Simulation summary

DFT (r2SCAN) gives NbPd4Al5 (space group P4/mmm) a ρλ product along the least favorable axis of 17.4 ×10⁻¹⁶ Ω m².
DFT (r2SCAN) gives Ti2FeAl3 (space group P63/mmc) a ρλ product along the least favorable axis of 34.7 ×10⁻¹⁶ Ω m².
DFT (r2SCAN) gives Mg4Zn3 (space group P6/mmm) a ρλ product along the least favorable axis of 12.4 ×10⁻¹⁶ Ω m².
DFT (r2SCAN) gives YAg2Ga (space group P63/mmc) a ρλ product along the least favorable axis of 17.6 ×10⁻¹⁶ Ω m².
DFT (r2SCAN) predicts that Mg2Pd3Zn6 (space group P-1) has a ρλ product along the least favorable axis of 17.6 ×10⁻¹⁶ Ω m².
DFT (r2SCAN) gives YCuIn2 (space group I4/mmm) a ρλ product along the least favorable axis of 33.0 ×10⁻¹⁶ Ω m².
DFT (r2SCAN) predicts that Ca3Pt8Au (space group R3m) has a ρλ product along the least favorable axis of 14.2 ×10⁻¹⁶ Ω m².
DFT (r2SCAN) predicts that LaMg3Ag2 (space group P6/mmm) has a ρλ product along the least favorable axis of 33.9 ×10⁻¹⁶ Ω m².